Computed values

Q: What does PW91 give for Nb3W3PtAl in R3?
A: The volume of the unit cell (hexagonal axes, 24 atoms) is 400.2 Å³.

Task: estimate the r2SCAN+SOC result for In2Al5As4Bi3 in R3m, no. 160.
Answer: unit cell volume (hexagonal axes) 1186 Å³, number of formula units Z 3 and volume per atom 28.24 Å³